Crystal & Symmetry & Method & Result \\
\hline
Ca$_2$PCl & R-3m, rhombohedral & PBEsol & cell volume (hexagonal axes, Z = 3) 295.6 Å³ \\
Pd$_6$AuAl$_2$ & Fmmm, orthorhombic & r²SCAN & unit cell volume 535.7 Å³; number of atoms in the cell 36; volume per atom 14.88 Å³ \\
TlPa$_7$O$_{19}$ & P-6c2, hexagonal & r²SCAN & unit-cell volume (Z = 2) 835.4 Å³ \\
magnesium metaphosphate & P-31m, trigonal & PBEsol & conventional cell volume 78.32 Å³; number of atoms in the cell 9 \\
In$_2$TiH$_6$ & C2/m, monoclinic & r2SCAN+rVV10 & unit cell volume 188.5 Å³; number of atoms in the cell 18 \\
ordered Mg$_{0.5}$Cd$_{0.5}$O & R-3m, rhombohedral & PET-OMat-S (machine-learned potential) & volume of the conventional unit cell (hexagonal axes) 139.7 Å³; number of atoms in the cell 12 \\
SrCdCu$_2$As$_2$ & P-3m1, trigonal & PET-OMat-S (machine-learned potential) & unit-cell volume (Z = 1) 120.6 Å³ \\
Pd$_2$S$_3$ & R-3m, rhombohedral & LDA & volume of the unit cell (hexagonal axes) 233.7 Å³; number of formula units Z 3; volume per atom 15.58 Å³ \\